Simulation summary

Calculations on Hg2P3Cl (space group C2/c) with HSE06 with spin–orbit coupling yield an intrinsic conductivity normalised by the scattering time τ along the axis of highest σ at 900 K of 0.00017 ×10¹⁸ per Ω m s, an undoped electrical conductivity normalised by relaxation time τ (second principal axis, 900 K) of 0.00014 ×10¹⁸ per Ω m s and an electrical conductivity divided by relaxation time (undoped, third-best conducting axis, 900 K) of 0.00012 ×10¹⁸ per Ω m s. With r²SCAN+rVV10, we obtain for La2AsN (space group P2/c) an atomic volume of 25.4 Å³ per atom. With r²SCAN+U, we obtain for CaMnO2 (space group P4/mmm) a shortest Ca–O bond length of 2.30 Å and a shortest Mn–O bond length of 2.30 Å. Calculations on BaCa2Cd4Zn2P6 (space group C2/m) with r2SCAN yield an enthalpy of formation of -0.73 eV/atom. With r²SCAN+U, we obtain for AlWO4 (space group Cmmm) a magnitude of m_s(W) with SOC of 0.40 Bohr magnetons. Calculations on a (001)-oriented surface of IrSiTe (space group P2_1/c) (outermost layer Te, subsurface Si, from the bulk band edges) with HSE06 yield a surface electron affinity (EA) of 3.92 eV. With r²SCAN+rVV10, we obtain for orthorhombic scandium monosilicide (111) on trigonal zirconium disulfide (0001) (remark: this method failed a lab check: work of separation) an ideal work of separation (W_sep) of 0.82 J/m^2. With r2SCAN, we obtain for RaAg2Au4 (space group Pnnm) an enthalpy of formation of -0.34 eV/atom. Calculations on Sb4SeS2 (space group R-3m) with r²SCAN+rVV10 yield a crystallographic density D_x of 5.525 g/cm^3, a mean nearest-neighbor separation of 2.786 Å, a lattice constant a of 4.059 Å, a unit-cell parameter c of 39.82 Å and an average first-shell bond length around the Sb site of 2.846 Å. Calculations on MnFeB (space group P-1) with r2SCAN yield a calculated energy gap of 0.00 eV. Calculations on CaGeSe2O8 (space group R-3m) (on the lattice of CaGeS2O8) with HSE06+BSE yield a lowest direct exciton binding energy of 0.744 eV, an E_X (lowest bright state) of 3.488 eV and a n at 589 nm including e–h interaction of 2.153. Calculations on La3IrAu (space group P-1) with r2SCAN yield a plasma frequency of 2.42 eV, a root-mean-square Fermi velocity of 3.05 ×10⁵ m/s, a ρ_0λ product of 27.0 ×10⁻¹⁶ Ω m², a smallest intraband plasma frequency of 2.07 eV, an ω_p,max of 2.61 eV and a resistivity scaling figure of merit ρλ for the best axis of 23.1 ×10⁻¹⁶ Ω m². Calculations on LiScSTe (space group P3m1) with LDA+SOC yield an enthalpy of formation of -1.50 eV/atom. Calculations on Sr5La6Ta4O24 (space group C2/c) with r2SCAN yield a shortest Ta–O bond length of 1.96 Å, a shortest La–O bond length of 2.28 Å and a shortest Sr–O bond length of 2.49 Å. With r2SCAN, we obtain for SrY3Fe (space group Pm-3m) a real part ε_1 of the complex permittivity for 633 nm light of -2.4 and an imaginary part of the dielectric constant at a wavelength of 633 nm of 15. Calculations on H4GeNI3 (space group R3) with rev-vdW-DF2 (remark: doubtful: it relaxed to a cell whose proportions differ from the given one's by over 8%; without LO-TO splitting) yield a highest-frequency Γ mode without LO–TO splitting of 3221 cm⁻¹. With r²SCAN+rVV10+SOC, we obtain for a (010)-oriented surface of YScTe3 (space group P2_1/m) (6.3 Å thick) (remark: doubtful: it includes the strain energy of another functional's geometry) a specific surface energy of 0.77 J/m^2. Calculations on LiAlO2 (space group Pmmn) with HSE06 yield an enthalpy of formation of -2.72 eV/atom. As measured, LiAlO2 (phase not stated) has a formation enthalpy of -1188.7 kJ/mol (298 K). Calculations on Ti6IrBi2 (space group P-62m) with r²SCAN with spin–orbit coupling yield a magnetocrystalline anisotropy constant of 1.15 MJ/m³ and an E_MAE of 0.41 meV per magnetic atom. With r2SCAN, we obtain for Sc3CP (space group Cmcm) a single-crystal elastic constant C11 of 243 GPa, a single-crystal elastic constant C12 of 63.0 GPa, a single-crystal elastic constant C13 of 58.9 GPa, a single-crystal elastic constant C22 of 155 GPa, a single-crystal elastic constant C23 of 83.6 GPa and a single-crystal elastic constant C33 of 233 GPa. Calculations on a (100)-oriented surface of antiperovskite Sr3GeO (space group Pnma) (3.5 Å thick) with r2SCAN yield a specific surface energy of 0.71 J/m^2. Calculations on I41/amd Sn(110) on Fm-3m ThSe(100) with r²SCAN+rVV10 yield an ideal work of separation (W_sep) of 1.33 J/m^2, a closest atomic contact across the interface of 3.24 Å and a ΔΦ (Sn relative to ThSe) of 1.87 eV. Calculations on Mg2Cd2Te3Se (space group C2) with HSE06 yield a calculated smallest valence-to-conduction band separation at the same k-point of 2.32 eV, a calculated band gap with SOC of 2.09 eV and a calculated minimum vertical band gap in the presence of SOC of 2.09 eV. With r2SCAN, we obtain for Ba2Au2Sn (space group Immm) an atomic volume of 30.5 Å³ per atom.